DFT results

r2SCAN meta-GGA predicts that a Mg₆TiO₈(1 0 0) slab (Fm3̄m, cubic) (outermost layer O, subsurface Mg₄O₂ and, on the other side, outermost layer Mg₂TiO₄, subsurface O) has a mean surface energy of 1.06 J/m², a filled surface states above valence top of 0.41 eV and a mean tensile surface stress averaged over directions of 2.5 N/m.
r2SCAN meta-GGA predicts that a GdNi₄P₂(1 1 0) slab (P4₂/mnm, tetragonal) (outermost layer Gd₂P₂, subsurface 2 Ni and, on the other side, outermost layer 2 Ni, subsurface 2 Ni and P) has a mean surface energy of 1.79 J/m² and a mean tensile surface stress averaged over directions of 1.6 N/m.
r²SCAN+U gives the (0 1 1) face of LaNiO₂(O₂) (P1̄, triclinic) (outermost layer half a plane of O, subsurface O and LaNi and, on the other side, outermost layer half a plane of O, subsurface O) a mean surface energy of 0.61 J/m², an empty surface states below conduction bottom of 0.58 eV and a mean tensile surface stress averaged over directions of 1.2 N/m.
r2SCAN meta-GGA predicts that a BiFeO₄(1 0 1) slab (I4₁md, tetragonal) (outermost layer half a plane of O, subsurface Fe and, on the other side, outermost layer half a plane of O, subsurface Bi, O and BiO₂) has a mean surface energy of 1.16 J/m² and a mean tensile surface stress averaged over directions of 1.6 N/m.